DFT results

At the PET-MAD-S 1.6 (machine-learned potential) level, AgMo₅ (C2/m, #12) shows a unit cell volume of 191.1 Å³ and a number of atoms in the cell of 12.

At the r2SCAN+SOC level, Ta2VMo2 (R-3m) shows a unit cell volume (hexagonal axes) of 240.4 Å³ and a number of formula units Z of 3.

According to PET-OMat-S (machine-learned potential), HfS₂ (Fd-3m, #227) has a unit cell volume of 1115 Å³ and a number of atoms in the cell of 48.

According to r2SCAN meta-GGA, Be₃N₉Ta₂Ti₅ (R3m, #160) has a unit cell volume (hexagonal axes, Z = 3) of 515.3 Å³.